Simulation summary

1. Ba3Mn2S6 in I4/mmm: r2SCAN+rVV10 ω$_{max}$ 348 1/cm, average phonon frequency ⟨ω⟩ 160 1/cm, Debye temperature from the mean lattice vibrational frequency 308 K, largest phonon band gap 0 1/cm, zero-point energy correction 29.8 meV atom⁻¹, c$_{v}$ at 298 K 0.362 J g⁻¹ K⁻¹
2. palladium copper antimonide (Pd$_{12}$Cu$_{3}$Sb$_{4}$) in P6$_{3}$/m, (12$\bar{3}$0) slab, slab: large: learned potential, on a structure that it relaxed and DFT didn't machine-learning force field (MLFF) adsorption energy ΔE$_{ads}$ of H at a geometry relaxed only with the MLFF -0.61 eV, machine-learning force field (MLFF) adsorption energy ΔE$_{ads}$ of S at a geometry relaxed only with the MLFF -1.91 eV, ΔΔE_ads(H − S) with both relaxation and energies from a machine-learning interatomic potential and no DFT relaxation 1.30 eV
3. Ti$_{7}$Co$_{6}$ intermetallic in R$\bar{3}$m: DFT-r2SCAN mean net atomic charge of Ti from Bader analysis 1.02 e, mean net atomic charge of Co from Bader analysis -1.19 e
4. weberite-type Na$_{2}$NiGaF$_{7}$: DFT-HSE06 clamped-ion dielectric permittivity ε(∞) 2.02, refraction index 1.42, optical birefringence 0.015, reflectivity below the band gap 0.030, electronic polarizability 8.17 Å³ per formula unit
5. Fm-3m PbF2(110) on F-43m InAs(110): r2SCAN+rVV10 work of separation (WoS) 0.765 J/m^2, minimum interfacial distance 2.14 Å, interface dipole potential step ΔV -1.07 eV
6. TiRhCuAl intermetallic in F$\bar{4}$3m: DFT-r2SCAN intrinsic resistivity at 300 K 47.5 uOhm cm
7. B$_{2}$PSb in R3m: DFT-PBEsol (remark: doubtful: two programs disagree under PBEsol) basal-plane (⊥ c) lattice thermal conductivity at T = 300 K 168.4 W/m-K
8. Pt2O2F3 in C2/c: DFT-r2SCAN per-atom electron population of the occupied Pt(5d) states 7.7, centroid of the occupied Pt 5d PDOS (E$_{F}$ = 0) -4.24 eV, per-atom electron population of the occupied O(2p) states 4.8, centroid of the occupied O 2p PDOS (E$_{F}$ = 0) -5.50 eV, per-atom electron population of the occupied F(2p) states 5.5, centroid of the occupied F 2p PDOS (E$_{F}$ = 0) -5.77 eV
9. Cu$_{3}$GeS$_{4}$ in I$\bar{4}$2m: DFT-PBEsol formation enthalpy -0.38 eV atom⁻¹
10. yttrium palladium arsenide (Y$_{2}$Pd$_{6}$As$_{3}$) in P$\bar{6}$2m: DFT-r2SCAN yttrium 4d density of states at the Fermi energy per eV per yttrium atom 0.48, palladium 4d density of states at the Fermi energy per eV per palladium atom 0.25, arsenic 4s density of states at the Fermi energy per eV per arsenic atom 0.031, arsenic 4p density of states at the Fermi energy per eV per arsenic atom 0.30
11. lanthanum vanadium oxide (LaV$_{3}$O$_{9}$) in C222$_{1}$: DFT-r2SCAN Frohlich constant for electrons 5.43, electron polaron binding energy 314 meV, effective mass of the electron polaron 16 m₀, Fröhlich coupling constant α for holes 6.45, averaged LO-phonon energy E$_{LO}$ 54 meV
12. Ca$_{2}$RhCuSn$_{4}$ intermetallic in Amm2: DFT-r2SCAN average QTAIM atomic volume of Ca 14.5 Å³, average QTAIM atomic volume of Rh 23.2 Å³, average QTAIM atomic volume of Cu 17.9 Å³, average QTAIM atomic volume of Sn 27.7 Å³